compound; symmetry; method; average volume per atom [Å³ per atom]
Ag3GeO4; P-43n; r²SCAN; 13.7